Computed values

CuInMgSTe2 [Cm] by HSE06 (remark: doubtful: it includes the strain energy of another functional's geometry) -> formation enthalpy -0.67 eV per atom
antifluorite dilithium selenide by LDA -> formation enthalpy -1.31 eV per atom; vs experiment: formation enthalpy -401.8 kJ/mol
AgAl8Gd2Ge4Pt [C2/m] by PBEsol -> formation enthalpy -0.50 eV per atom
Al5As7Ga2 [R3m] by PET-OMat-S+D3(BJ) (machine-learned potential) -> formation enthalpy -0.38 eV per atom
InMg8Se3Te6 [P1] by HSEsol -> formation enthalpy -1.02 eV per atom
Ag2HgS4Sn [I-42m] by r2SCAN+rVV10 -> formation enthalpy -0.29 eV per atom
KLaO6Sn2 [Imm2] by MACE-MPA-0 (machine-learned potential) -> formation enthalpy -2.25 eV per atom
CuMg6Pd10 [P-31m] by r²SCAN -> formation enthalpy -0.49 eV per atom
Cs2HgK2Sb2 [R-3m] by PET-MAD-S 1.6 (machine-learned potential) -> formation enthalpy -0.58 eV per atom
Al3LaMg4 [P4/mmm] by PET-MAD-S 1.6 (machine-learned potential) -> formation enthalpy -0.13 eV per atom
Ge2Ta2VZr [I4mm] by WC (remark: doubtful: it includes the strain energy of another functional's geometry) -> formation enthalpy -0.37 eV per atom
Fe2O5Sr3 [Immm] by HSE06 -> formation enthalpy -2.34 eV per atom
GaI3La3 [I4132] by r2SCAN+rVV10 -> formation enthalpy -1.35 eV per atom
AlHf2NbO8 [I-4m2] by SCAN (remark: doubtful: it includes the strain energy of another functional's geometry) -> formation enthalpy -3.28 eV per atom
Ba16ZrSn7S32 [P1] by r2SCAN+rVV10 -> formation enthalpy -1.76 eV per atom
Rb3GaO3 [C2/m] by r²SCAN -> formation enthalpy -1.72 eV per atom